Simulation summary

[perturbation theory (r2SCAN)] KAgSe (space group P4/nmm): electronic permittivity, as AMSET was given it = 5.5